Calculated properties

RbIF6 (R-3) by r2SCAN meta-GGA => principal component of the electric field gradient at the rubidium site 3.01 ×10²¹ V/m², asymmetry parameter of the electric field gradient at Rb 0.00, magnitude of the Rb quadrupole coupling constant 9.72 MHz, Rb NQR frequency ν_NQR (highest line) 4.86 MHz, principal component of the electric field gradient at the iodine site -0.185 ×10²¹ V/m², asymmetry parameter of the electric field gradient at I 0.00